{"compound": "Ba₂Pd₄Zn₃Ga", "space_group": "No. 115", "method": "DFT (r2SCAN)", "states at the Fermi level [per eV per atom]": 0.47}
{"compound": "Fe₄CoPtSi₂", "space_group": "No. 115", "method": "DFT (r2SCAN)", "states at the Fermi level [per eV per atom]": 0.21}
{"compound": "Yb₂MnS₄ thiospinel", "method": "DFT (r2SCAN)", "states at the Fermi level [per eV per atom]": 0.73}
{"compound": "Fe₁₃Ge₂", "space_group": "No. 2", "method": "DFT (r2SCAN)", "states at the Fermi level [per eV per atom]": 0.51}
{"compound": "Y₂CoPt₄Ga₃", "space_group": "No. 115", "method": "DFT (r2SCAN)", "states at the Fermi level [per eV per atom]": 0.46}
{"compound": "La₂In₅Ge", "space_group": "No. 55", "method": "DFT (r2SCAN)", "states at the Fermi level [per eV per atom]": 0.42}
{"compound": "Hf₂MnPt₉", "space_group": "No. 123", "method": "DFT (r2SCAN)", "states at the Fermi level [per eV per atom]": 0.53}
{"compound": "MgCu5In7", "space_group": "Imm2", "method": "DFT (r2SCAN)", "states at the Fermi level [per eV per atom]": 0.28}